Calculated properties

Ca2Ir2Sn2B [C2/m] was studied in r2SCAN, where its number of electrons in occupied 5d states per Ir atom equals 8.1, its centroid of the occupied Ir 5d PDOS (E_F = 0) equals -3.25 eV, its number of electrons in occupied 5s states per Sn atom equals 1.5, its centroid of the occupied Sn 5s PDOS (E_F = 0) equals -7.90 eV, its number of electrons in occupied 5p states per Sn atom equals 3.1 and its centroid of the occupied Sn 5p PDOS (E_F = 0) equals -3.13 eV. Sc8CoSn2 [Immm, no. 71] was studied in r2SCAN, where its number of electrons in occupied 5p states per Sn atom equals 3.5 and its centroid of the occupied Sn 5p PDOS (E_F = 0) equals -2.80 eV. Within r2SCAN, NaLiZn2F6 [C2/c, no. 15] is found to have a number of electrons in occupied 3d states per Zn atom of 9.9, a Zn 3d-band center vs. VBM (occupied states) of -2.84 eV, a number of electrons in occupied 2p states per F atom of 5.8 and a F 2p-band center vs. VBM (occupied states) of -2.06 eV. Within r2SCAN+rVV10, Y3SnTe2 [Immm, no. 71] is found to have a number of electrons in occupied 4d states per Y atom of 2.1, a centroid of the occupied Y 4d PDOS (E_F = 0) of -3.09 eV, a number of electrons in occupied 5s states per Sn atom of 1.4, a centroid of the occupied Sn 5s PDOS (E_F = 0) of -7.67 eV, a number of electrons in occupied 5p states per Sn atom of 3.3 and a centroid of the occupied Sn 5p PDOS (E_F = 0) of -1.97 eV. ordered TiGe0.25Si1.75 [I212121, no. 24] was studied in r2SCAN, where its number of electrons in occupied 3d states per Ti atom equals 3.2, its centroid of the occupied Ti 3d PDOS (E_F = 0) equals -1.88 eV, its number of electrons in occupied 4s states per Ge atom equals 1.4, its centroid of the occupied Ge 4s PDOS (E_F = 0) equals -8.65 eV, its number of electrons in occupied 4p states per Ge atom equals 2.8 and its centroid of the occupied Ge 4p PDOS (E_F = 0) equals -3.96 eV. Within r2SCAN+rVV10, C6H4N2S3 [Cc, no. 9] is found to have a number of electrons in occupied 3p states per S atom of 3.8 and a S 3p-band center vs. VBM (occupied states) of -3.56 eV. NaTlReCl6 [P-31c, no. 163] was studied in r2SCAN+rVV10, where its number of electrons in occupied 6s states per Tl atom equals 2.0, its Tl 6s-band center vs. VBM (occupied states) equals -3.46 eV, its number of electrons in occupied 6p states per Tl atom equals 0.7, its number of electrons in occupied 5d states per Re atom equals 4.9, its Re 5d-band center vs. VBM (occupied states) equals -3.06 eV and its number of electrons in occupied 3p states per Cl atom equals 5.4. Within r2SCAN, La3RuAl3Si2 [P-62m, no. 189] is found to have a number of electrons in occupied 5d states per La atom of 2.3, a centroid of the occupied La 5d PDOS (E_F = 0) of -2.41 eV, a number of electrons in occupied 4f states per La atom of 0.2, a centroid of the occupied La 4f PDOS (E_F = 0) of -1.68 eV, a number of electrons in occupied 4d states per Ru atom of 7.4 and a centroid of the occupied Ru 4d PDOS (E_F = 0) of -1.97 eV. LiBaUSe3 [P21/m] was studied in r2SCAN+rVV10, where its number of electrons in occupied 5p states per Ba atom equals 6.0, its centroid of the occupied Ba 5p PDOS (E_F = 0) equals -14.38 eV, its number of electrons in occupied 6d states per U atom equals 2.1, its number of electrons in occupied 5f states per U atom equals 3.1, its centroid of the occupied U 5f PDOS (E_F = 0) equals -0.75 eV and its number of electrons in occupied 4p states per Se atom equals 4.9. Ti5Ir4In [P4/mmm] was studied in r2SCAN, where its number of electrons in occupied 3d states per Ti atom equals 2.8, its centroid of the occupied Ti 3d PDOS (E_F = 0) equals -2.55 eV, its number of electrons in occupied 5d states per Ir atom equals 7.9, its centroid of the occupied Ir 5d PDOS (E_F = 0) equals -3.65 eV, its number of electrons in occupied 5s states per In atom equals 1.1 and its centroid of the occupied In 5s PDOS (E_F = 0) equals -6.34 eV. CsYP2Se7 [C2, no. 5] was studied in r2SCAN+rVV10, where its number of electrons in occupied 5p states per Cs atom equals 6.0, its Cs 5p-band center vs. VBM (occupied states) equals -7.73 eV, its number of electrons in occupied 4d states per Y atom equals 1.7, its number of electrons in occupied 3p states per P atom equals 2.9, its number of electrons in occupied 4p states per Se atom equals 4.5 and its Se 4p-band center vs. VBM (occupied states) equals -1.99 eV. C10H17N5O5 [P21] was studied in r2SCAN+rVV10, where its number of electrons in occupied 2p states per N atom equals 3.7 and its N 2p-band center vs. VBM (occupied states) equals -5.83 eV.